Computed values

compound, symmetry, case, theory, conduction band minimum below the vacuum level [eV]
Ga7InN8, Cm, "(021) surface plane, Ga4N3 termination above N, from the bulk band edges", HSE, 3.73